Compound  Symmetry  System  Method  Electronic heat capacity coefficient γ [mJ/(mol K²)]
rhombohedral CuNiO6  R-3  -  PBEsol+DMFT  18.720
trigonal Mo2SnS5Te  P3m1  -  PBEsol+DMFT  2.862
tetragonal FeGe2  I4/mcm  -0.75% strain applied along the [001] axis  PBEsol+DMFT  33.03
Y3Pd2Zn  P4/mmm  -  PBEsol+DMFT  9.672
monoclinic Co5Ir2  C2/m  -  PBEsol+DMFT  61.432
tetragonal Ni2CoSc3  P4/mmm  -  PBEsol+DMFT  10.806
rhombohedral Sn4AgRh2(10-11) surface  R-3m  7.3 Å thick  PBEsol+DMFT  8.442
tetragonal Ga2TiHf2  P4/mbm  -  PBEsol+DMFT  22.955
orthorhombic NiMn7  Pmmm  -  PBEsol+DMFT  47.376
Mo3Co4Sn2  P-3m1  -  PBEsol+DMFT  94.86
orthorhombic Pt5IrMo2  Amm2  (001)-plane biaxial strain: -2%  PBEsol+DMFT  17.280
orthorhombic Ga4Ru3FeIn4  Imm2  -  PBEsol+DMFT  31.57
rhombohedral Pd3NiCo4  R-3m  -  PBEsol+DMFT  334.40
tetragonal GaRhSr  P4/nmm  -  PBEsol+DMFT  2.019
tetragonal PtFeCaSi2  I-4m2  -  PBEsol+DMFT  6.060
tetragonal VTiAs  P4/nmm  -  PBEsol+DMFT  7.377